Computed values

| Compound | Space group | Method | Result |
|---|---|---|---|
| Sc3PtC | Imma | r2SCAN meta-GGA | worst-axis ρ0λ 47.2 ×10⁻¹⁶ Ω m² |
| Ba2Pt6ZnSi | R-3m | r2SCAN meta-GGA | worst-axis ρ0λ 159 ×10⁻¹⁶ Ω m² |
| SrZr3N4 | R-3m | r2SCAN meta-GGA | worst-axis ρ0λ 25.3 ×10⁻¹⁶ Ω m² |
| Sc2Se | P-3m1 | r2SCAN meta-GGA | worst-axis ρ0λ 41.8 ×10⁻¹⁶ Ω m² |
| TiNb3In | C2/m | r2SCAN meta-GGA | worst-axis ρ0λ 21.2 ×10⁻¹⁶ Ω m² |
| SrIrSn3 | I4mm | r2SCAN meta-GGA | worst-axis ρ0λ 29.9 ×10⁻¹⁶ Ω m² |
| Ca3Ni6GaB2 | R-3m | r2SCAN meta-GGA | worst-axis ρ0λ 21.8 ×10⁻¹⁶ Ω m² |
| Sc2Ni3Zn4 | Fmmm | r2SCAN meta-GGA | worst-axis ρ0λ 29.4 ×10⁻¹⁶ Ω m² |
| Sr3Mg2Ag4 | C2/m | r2SCAN meta-GGA | worst-axis ρ0λ 22.7 ×10⁻¹⁶ Ω m² |
| CaAgGa | C2/m | r2SCAN meta-GGA | worst-axis ρ0λ 29.3 ×10⁻¹⁶ Ω m² |
| Sr2Au4InGe3 | P-4m2 | r2SCAN meta-GGA | worst-axis ρ0λ 22.8 ×10⁻¹⁶ Ω m² |
| Sr2Al7Si | P-4m2 | r2SCAN meta-GGA | worst-axis ρ0λ 137 ×10⁻¹⁶ Ω m² |
| Hf2PdSb | P21/m | r2SCAN meta-GGA | worst-axis ρ0λ 36.3 ×10⁻¹⁶ Ω m² |
| CaAu3In2 | P6/mmm | r2SCAN meta-GGA | worst-axis ρ0λ 20.5 ×10⁻¹⁶ Ω m² |
| Sr2Au4Zn3Bi | P-4m2 | r2SCAN meta-GGA | worst-axis ρ0λ 41.3 ×10⁻¹⁶ Ω m² |
| Rb2GaTe3O12 | R-3m | r2SCAN meta-GGA | worst-axis ρ0λ 91.3 ×10⁻¹⁶ Ω m²; spin polarisation of the current -100 % |
| La3In2Al2 | C2/m | r2SCAN meta-GGA | worst-axis ρ0λ 34.5 ×10⁻¹⁶ Ω m²; spin polarisation of the current 12 % |
| Y2FeRu5B2 | P4/mbm | r2SCAN meta-GGA | worst-axis ρ0λ 29.6 ×10⁻¹⁶ Ω m² |
| Sc2Au | Pnma | r2SCAN meta-GGA | worst-axis ρ0λ 49.7 ×10⁻¹⁶ Ω m² |
| Rb2CePaTe4 | P2/m | r2SCAN+rVV10 | worst-axis ρ0λ 328 ×10⁻¹⁶ Ω m²; spin polarisation of the current 100 % |
| Sc3Mg2Pd2 | C2/m | r2SCAN meta-GGA | worst-axis ρ0λ 24.7 ×10⁻¹⁶ Ω m² |
| Ba2Pt4AuSn3 | P-4m2 | r2SCAN meta-GGA | worst-axis ρ0λ 42.6 ×10⁻¹⁶ Ω m² |
| Mn3SbO8 | P63mc | r2SCAN+U | worst-axis ρ0λ 65.8 ×10⁻¹⁶ Ω m²; spin polarisation of the current 100 % |
| YScIr | P-62m | r2SCAN meta-GGA | worst-axis ρ0λ 17.3 ×10⁻¹⁶ Ω m² |